DFT results

Within r2SCAN and HSE06, Li2Cu2TeO6 (C2/m, no. 12) is found to have a maximum polar-mode LO frequency ωLO of 731 cm^-1.